Calculated properties

CuCrHfS₄ (space group #8)
functional: r²SCAN + SOC
magnetocrystalline anisotropy constant: 0.013 MJ/m³
E_MCA: 0.011 meV per magnetic atom

CoRh5Pt6 (space group Immm)
functional: r²SCAN + SOC
magnetocrystalline anisotropy constant: 3.38 MJ/m³
E_MCA: 3.6 meV per magnetic atom
anisotropy field: 17 T
magnetic hardness parameter √(K/(μ₀M_s²)): 4.24
theoretical maximum energy product: 47 kJ/m³
μ₀M_spin: 0.49 T

Ba3Fe2HfO8 (space group P-3m1)
functional: r²SCAN + SOC
magnetocrystalline anisotropy constant: -0.16 MJ/m³
E_MCA: -0.11 meV per magnetic atom

Fe2CoPt3 (space group Cmmm)
functional: r²SCAN + SOC
magnetocrystalline anisotropy constant: 8.44 MJ/m³
anisotropy field: 16 T
magnetic hardness parameter √(K/(μ₀M_s²)): 2.42
theoretical maximum energy product: 359 kJ/m³
μ₀M_spin: 1.34 T

C7H5MnNO5 (space group P21/c)
functional: r²SCAN + SOC
magnetocrystalline anisotropy constant: 0.012 MJ/m³
E_MCA: 0.014 meV per magnetic atom

Mn₃NiRh₄ (space group #47)
functional: r²SCAN + SOC
magnetocrystalline anisotropy constant: 0.98 MJ/m³
E_MCA: 0.16 meV per magnetic atom
anisotropy field: 5.2 T
magnetic hardness parameter √(K/(μ₀M_s²)): 2.34
theoretical maximum energy product: 45 kJ/m³
μ₀M_spin: 0.48 T

Y₂CrN₃ (space group #71)
functional: r²SCAN + SOC
magnetocrystalline anisotropy constant: 0.20 MJ/m³
E_MCA: 0.098 meV per magnetic atom

Zr₃TaFe₈ (space group #160)
functional: r²SCAN + SOC
magnetocrystalline anisotropy constant: 1.39 MJ/m³
E_MCA: 0.19 meV per magnetic atom
anisotropy field: 3.6 T
magnetic hardness parameter √(K/(μ₀M_s²)): 1.36
theoretical maximum energy product: 189 kJ/m³
μ₀M_spin: 0.97 T

LaMn2Ni3 (space group P6/mmm)
functional: r²SCAN + SOC
magnetocrystalline anisotropy constant: -0.75 MJ/m³
μ₀M_spin: 1.05 T

YMnFeB₂ (space group #119)
functional: r²SCAN + SOC
magnetocrystalline anisotropy constant: 1.70 MJ/m³
E_MCA: 0.33 meV per magnetic atom

Fe₂RhPd₉ (space group #123)
functional: r²SCAN + SOC
magnetocrystalline anisotropy constant: -0.89 MJ/m³
E_MCA: -0.48 meV per magnetic atom
μ₀M_spin: 0.76 T

NbMnIrGa (space group #216)
functional: r²SCAN + SOC
magnetocrystalline anisotropy constant: -5.58 MJ/m³
E_MCA: -2.1 meV per magnetic atom

Cr₂AlB₆ (space group #191)
functional: r²SCAN + SOC
magnetocrystalline anisotropy constant: -0.52 MJ/m³
E_MCA: -0.12 meV per magnetic atom
μ₀M_spin: 0.57 T

Sr₄AlRuO₈ (space group #65)
functional: r²SCAN + SOC
magnetocrystalline anisotropy constant: 0.019 MJ/m³
E_MCA: 0.022 meV per magnetic atom

Fe₇Co (space group #12)
functional: r²SCAN + SOC
magnetocrystalline anisotropy constant: 0.24 MJ/m³
magnetic hardness parameter √(K/(μ₀M_s²)): 0.21
theoretical maximum energy product: 433 kJ/m³
μ₀M_spin: 2.55 T

YCrFeSi₂ (space group #119)
functional: r²SCAN + SOC
magnetocrystalline anisotropy constant: 0.87 MJ/m³
E_MCA: 0.22 meV per magnetic atom

FeCoB (space group #62)
functional: r²SCAN + SOC
magnetocrystalline anisotropy constant: 0.30 MJ/m³
E_MCA: 0.026 meV per magnetic atom
anisotropy field: 0.50 T
magnetic hardness parameter √(K/(μ₀M_s²)): 0.40
theoretical maximum energy product: 405 kJ/m³
μ₀M_spin: 1.52 T

Ti3CrRu4 (space group P4/mmm)
functional: r²SCAN + SOC
magnetocrystalline anisotropy constant: 0.43 MJ/m³
E_MCA: 0.30 meV per magnetic atom

MnHf₃N₄ (space group #139)
functional: r²SCAN + SOC
magnetocrystalline anisotropy constant: 0.095 MJ/m³
E_MCA: 0.054 meV per magnetic atom

HfMnGa₅ (space group #123)
functional: r²SCAN + SOC
magnetocrystalline anisotropy constant: -1.34 MJ/m³
E_MCA: -0.96 meV per magnetic atom

YMnCoC2 (space group I-4m2)
functional: r²SCAN + SOC
magnetocrystalline anisotropy constant: 0.063 MJ/m³
E_MCA: 0.023 meV per magnetic atom

Co3Ir (space group Pmmn)
functional: r²SCAN + SOC
magnetocrystalline anisotropy constant: 1.33 MJ/m³
E_MCA: 0.13 meV per magnetic atom
magnetic hardness parameter √(K/(μ₀M_s²)): 0.81
theoretical maximum energy product: 508 kJ/m³
μ₀M_spin: 1.60 T

double perovskite Ba₂LuRuO₆
functional: r²SCAN + SOC
magnetocrystalline anisotropy constant: 0.12 MJ/m³
E_MCA: 0.10 meV per magnetic atom

V₂CrCoIr₂Al₂ (space group #115)
functional: r²SCAN + SOC
magnetocrystalline anisotropy constant: -2.15 MJ/m³
E_MCA: -0.35 meV per magnetic atom
μ₀M_spin: 0.11 T